{"compound": "DyKO2", "space_group": "R-3m", "method": "an optimally tuned hybrid", "remark": "4f levels left out", "calculated band gap [eV]": 6.6}
{"compound": "NiCoPd2", "space_group": "C2/m", "method": "PBEsol+DMFT", "calculated band gap [eV]": 0.0}
{"compound": "RuMg2H6", "space_group": "Fm-3m", "system": "under an applied pressure of 12 GPa", "method": "DD-RSH-CAM", "remark": "doubtful: the k-points may have missed a band edge, or a crossing of bands", "calculated band gap [eV]": 5.2}
{"compound": "K4HgBi2", "space_group": "R-3m", "method": "r2SCAN+rVV10", "calculated band gap [eV]": 0.7}
{"compound": "Ta6Ba4O19", "space_group": "I23", "method": "r2SCANh", "calculated band gap [eV]": 3.2}
{"compound": "Mn3NaRb4Br12", "space_group": "Im-3m", "method": "HSE06", "calculated band gap [eV]": 0.0}
{"compound": "BaCsAs", "space_group": "Pnma", "method": "HSE06", "calculated band gap [eV]": 1.8}
{"compound": "ordered RbI0.5Cl0.5", "space_group": "R-3m", "method": "r2SCAN+rVV10", "calculated band gap [eV]": 4.3}
{"compound": "TaNaLi2S4", "space_group": "P-42m", "system": "biaxially strained by +4.5% in the (001) plane", "method": "HSE06", "calculated band gap [eV]": 4.2}
{"compound": "face-centered cubic Pd", "method": "HSE06", "calculated band gap [eV]": 0.0, "experiment": "band gap = 0 eV (a metal, no gap)"}
{"compound": "Rb6TeSe5", "space_group": "P31m", "method": "rMGGAC", "calculated band gap [eV]": 1.6}
{"compound": "stannite CdAg2GeSe4", "space_group": "I-42m", "method": "HSE06", "calculated band gap [eV]": 0.9}
{"compound": "Ta4Rh4As3P", "space_group": "Pm", "method": "HISS", "calculated band gap [eV]": 0.0}
{"compound": "Ag2AsOF5", "space_group": "Imm2", "system": "biaxially strained by -1% in the (001) plane", "method": "HSE06", "calculated band gap [eV]": 3.3}
{"compound": "C24H36CoN2O8", "space_group": "P1", "method": "HSE06", "calculated band gap [eV]": 4.5}
{"compound": "PaNdSr2S6", "space_group": "P21/c", "method": "HSE06", "remark": "4f levels left out", "calculated band gap [eV]": 3.2}